Computed values

DFT (r2SCAN) gives GaScAg$_{2}$S$_{4}$ in I$\bar{4}$, No. 82 a 50 K vibrational entropy of 53.6 J/(mol K), a 100 K vibrational entropy of 116.0 J/(mol K), a 200 K vibrational entropy of 213.6 J/(mol K), a 298 K vibrational entropy of 283.2 J/(mol K), a 600 K vibrational entropy of 416.0 J/(mol K) and a 1000 K vibrational entropy of 516.8 J/(mol K).
DFT (r2SCAN) predicts that Pt5Sb2 in C2/c has an E above hull of 11 meV/atom, a crystal binding energy relative to isolated atoms of 5.08 eV/atom, a density of states at the Fermi level of 0.46 per eV per atom, an unrenormalized Sommerfeld coefficient γ$_{0}$ of 7.63 mJ/(mol K²), a density ρ of 15.58 g cm⁻³ and an E$_{form}$ (SOC) of -0.251 eV/atom.
DFT (r2SCAN) gives EuLaLiS$_{3}$ in C2/m, No. 12 an E above hull of 50 meV/atom, a crystal binding energy relative to isolated atoms of 4.96 eV/atom, a density of states at the Fermi level of 0.27 per eV per atom, an unrenormalized Sommerfeld coefficient γ$_{0}$ of 3.84 mJ/(mol K²) and a density ρ of 4.57 g cm⁻³.
DFT (r2SCAN) predicts that HfAg$_{2}$S$_{3}$ in Cmce, No. 64 has a 50 K vibrational entropy of 44.4 J/(mol K), a 100 K vibrational entropy of 97.2 J/(mol K), a 200 K vibrational entropy of 177.0 J/(mol K), a 298 K vibrational entropy of 231.0 J/(mol K), a 600 K vibrational entropy of 331.8 J/(mol K) and a 1000 K vibrational entropy of 407.4 J/(mol K).